Simulation summary

Boltzmann equation in PET-MAD, on a structure that the potential relaxed and DFT didn't gives Cs₂CrO₄ (cesium chromate) [Pnma] (temperature: 300) a mean width of the phonons, as a share of their frequency, at 300 K by the Boltzmann equation in a learned potential of 13.56 %.